First-principles data

[r2SCAN+U] tavorite-type LiV(PO4)F: electron effective mass m* = 33.00 mₑ
[rVV10] Ge2NiCl6 in P-3: electron effective mass m* = 2.60 mₑ